[DFT-r2SCAN] Ca6InO8 (Fm-3m), (111) surface, ending in half a plane of Ca over O: out-of-plane displacement of outer calcium atoms (positive away from the slab centre) = -0.30 Å
[DFT-r2SCAN] Zr2NbPd(101) surface (P4/mmm, no. 123), terminated by half a layer of Nb, with Zr beneath: out-of-plane displacement of outer niobium atoms (positive away from the slab centre) = -0.33 Å
[DFT-r2SCAN] CaS3O10 (P21/c), (001) surface, ending in O (out of 3 O) over O, S, O, 2 O (out of 3 O), SO, O, O, CaO2, 2 S, CaO2, O, O, SO, 3 O, O, S, O, O, S, O, 3 O, SO and 2 O: out-of-plane displacement of outer oxygen atoms (positive away from the slab centre) = 0.06 Å
[r2SCAN+U] Nb9MoO25(10-1) surface (C2, no. 5), O-terminated, with Nb, O (out of NbO), half a layer of O, Nb (out of NbO), O, O and O beneath: out-of-plane displacement of outer oxygen atoms (positive away from the slab centre) = 0.22 Å
[DFT-r2SCAN] alpha-magnesium sesquicarbide(001) surface, Mg2C3-terminated, with Mg2C3 beneath: out-of-plane displacement of outer magnesium atoms (positive away from the slab centre) = -0.16 Å, out-of-plane displacement of outer carbon atoms (positive away from the slab centre) = -0.03 Å
[DFT-r2SCAN] CaSn3(110) surface (Pm-3m, no. 221), terminated by half a layer of Sn, with CaSn beneath: out-of-plane displacement of outer tin atoms (positive away from the slab centre) = -0.24 Å
[DFT-r2SCAN] ordered Cd0.5Zn0.5S(110) surface (I-42d, no. 122), S-terminated, with CdZn beneath: out-of-plane displacement of outer sulfur atoms (positive away from the slab centre) = 0.12 Å
[DFT-r2SCAN] Nb3Cr3C(100) surface (Fd-3m, no. 227), terminated by half a layer of Cr2C2, with 2 Cr beneath: out-of-plane displacement of outer chromium atoms (positive away from the slab centre) = -0.39 Å, out-of-plane displacement of outer carbon atoms (positive away from the slab centre) = -0.20 Å
[r2SCAN+U] SrCoRuO6(11-22) surface (P312, no. 149), terminated by half a layer of O, with O, half a layer of O and SrCoRu beneath: out-of-plane displacement of outer oxygen atoms (positive away from the slab centre) = 0.27 Å
[r2SCAN+U] Cu2CoB2O6(10-1) surface (P21/c, no. 14), O-terminated, with 2 Cu and 2 O beneath: out-of-plane displacement of outer oxygen atoms (positive away from the slab centre) = -0.36 Å
[r2SCAN+rVV10] TlHgAsS3(111) surface (Cmce, no. 64), S-terminated, with TlS beneath: out-of-plane displacement of outer sulfur atoms (positive away from the slab centre) = 0.03 Å
[DFT-r2SCAN] Rh2CuGe(100) surface (Fm-3m, no. 225), terminated by half a layer of Rh, with CuGe beneath: out-of-plane displacement of outer rhodium atoms (positive away from the slab centre) = -0.28 Å